Calculated properties

1. HgAg2SiSe2S2 (110) (Pmn21): DFT (r2SCAN) surface energy 0.2 J/m²
2. YKTe2 (R-3m): r2SCAN+SOC Seebeck coefficient at zero doping and T = 900 K -48 uV/K
3. Au2In2Sb (P-3m1): RPA@r2SCAN enthalpy of formation -0.1 eV atom⁻¹
4. AlYBr6 (P-1): DFT (r2SCAN) modulus of rigidity 4 GPa, Young's modulus E 9 GPa
5. AlH3 (R-3c): DFT (r2SCAN) Bader volume averaged over Al sites 4.5 Å3, Bader volume averaged over H sites 9.6 Å3
6. C18H12N2O4 (C2/c): r2SCAN+rVV10 main component V_zz of the EFG tensor at N -2.48 ×10²¹ V/m², EFG asymmetry parameter η at the N site 0.11, magnitude of e²qQ/h at the N site 1.22 MHz, max. NQR freq. (N) 0.950 MHz
7. BaSnP2O8 (P-3), Mössbauer signal from 119Sn nuclei: DFT (r2SCAN) isomeric shift of Sn referred to CaSnO3 or SnO2 -0.20 mm/s, quadrupolar splitting for Sn 0.28 mm/s, main component V_zz of the EFG tensor at Sn -3.32 ×10²¹ V/m², EFG asymmetry parameter η at the Sn site 0.00
8. Pb5SnS2Se4 (C2/m): ωB97X theoretical lowest direct band-gap energy E_dir 4.462 eV
9. InPd3Sb8 (R-3): r2SCAN+rVV10 ε″ (interband, 3 eV) 17, ε″ (interband, 5 eV) 5.3
10. SnCs3S3 (C2/c): r2SCAN+rVV10 Bader volume averaged over Cs sites 38.1 Å3, Bader volume averaged over Sn sites 21.5 Å3, Bader volume averaged over S sites 37.4 Å3
11. CuRuNiGe (F-43m): DFT (r2SCAN) bulk elastic modulus 219 GPa
12. FeSrCl4 (I4122): r2SCAN+U+rVV10 total magnetic moment per atom 0.0 μ_B/atom